At the DFT-LDA level, trigonal indium sulphide shows a volume of the unit cell of 107.7 Å³, a number of atoms in the cell of 5 and a volume per atom of 21.53 Å³.
According to r2SCAN+rVV10, Bi2GeTe4 (R3m, #160) has a volume of the conventional unit cell (hexagonal axes, 21 atoms) of 685.4 Å³ and a volume per atom of 32.64 Å³.
At the DFT (PBE) level, TiLi (Pm-3m, #221) (remark: doubtful) shows a cell volume of 32.39 Å³ and a number of formula units Z of 1.
At the DFT (r2SCAN) level, SrZn2 (P6/mmm, #191) shows a unit cell volume (Z = 1) of 74.97 Å³.
According to r2SCAN+U, NaCaMn3Si5O14(OH) (P-1) has a unit-cell volume of 582.4 Å³ and a number of atoms in the cell of 52.
At the DFT (r2SCAN) level, Zr3BiTe (P4/nmm) shows a cell volume V (Z = 2) of 268.6 Å³.
At the r2SCAN+U+rVV10 level, FeN3O3Cl (P63mc) shows a unit cell volume of 263.0 Å³ and a number of atoms in the cell of 16.
At the r2SCAN+rVV10 level, Na2SrS2 (P-3m1) shows a volume of the conventional unit cell of 121.6 Å³ and a number of atoms in the cell of 5.
According to DFT (r2SCAN), PbSiGe6 (I-4, #82) has a unit cell volume of 389.2 Å³ and a number of formula units Z of 2.
At the DFT (r2SCAN) level, LiMgCuSn (F-43m, #216) shows a cell volume V of 263.9 Å³, a number of atoms in the cell of 16 and a volume per atom of 16.50 Å³.
According to DFT (r2SCAN), Mn3Pt (P63/mmc) has a unit-cell volume (8 atoms) of 116.4 Å³.
At the DFT (r2SCAN) level, CsK2AlO3 (C2/m, #12) shows a cell volume (28 atoms) of 527.8 Å³ and a volume per atom of 18.85 Å³.
At the PET-OMat-S (machine-learned potential) level, Sr2PbTi3O9 (P4/mmm) shows a unit cell volume of 185.2 Å³ and a number of formula units Z of 1.
At the PET-OMAD-S+D3(BJ) (machine-learned potential) level, PbSi7C8 (Pm) shows a volume of the conventional unit cell (16 atoms) of 175.7 Å³.
According to DFT-LDA, Mo3Ru (P4/mmm, #123) has a cell volume V (4 atoms) of 58.75 Å³.
According to PET-MAD-S 1.6+D3(BJ) (machine-learned potential), RbH2I (Pmmn, #59) has a cell volume V (Z = 2) of 223.7 Å³.
According to hybrid DFT (HSE06), MgY2Ni (Cmmm, #65) has a volume of the unit cell (Z = 2) of 189.1 Å³.
At the DFT (PBE) level, TaIr (Pm-3m, #221) shows a volume of the unit cell (2 atoms) of 33.12 Å³.
According to DFT (r2SCAN), LiCaPb (P-6m2, #187) has a unit cell volume (3 atoms) of 77.91 Å³ and a volume per atom of 25.97 Å³.
At the DFT (r2SCAN) level, YNb2O6 (C2/m, #12) shows a cell volume of 244.5 Å³, a number of formula units Z of 2 and a volume per atom of 13.59 Å³.
According to DFT (r2SCAN), orthorhombic MnFeP (Pnma, #62) has a unit cell volume of 139.0 Å³, a number of atoms in the cell of 12 and a volume per atom of 11.58 Å³.
According to PBEsol+D3, KNa2TlBr4 (P2/m, #10) has a cell volume (8 atoms) of 237.8 Å³.
At the DFT-LDA level, triclinic silver dimolybdate shows a unit cell volume (22 atoms) of 270.6 Å³.
At the DFT (r2SCAN) level, CoFe2V3O8 (R-3m) shows a unit cell volume (hexagonal axes, Z = 3) of 437.2 Å³.